Computed values

formula; space group; method; correction by AFQMC to the cohesive energy [eV per atom]
beta-diboron trioxide; -; AFQMC on cohesion (against r²SCAN); -0.06
potassium lithium sulphate; #159; AFQMC on cohesion (against r²SCAN); -0.03
BaSnN2; #122; AFQMC on cohesion (against r²SCAN); 0.03
PbGeTeO6; #149; AFQMC on cohesion (against r²SCAN); 0.04
Tl2HgGeTe4; #121; AFQMC on cohesion (against r²SCAN+rVV10); -0.10
rock-salt BaO; Fm-3m; AFQMC on cohesion (against r²SCAN); -0.08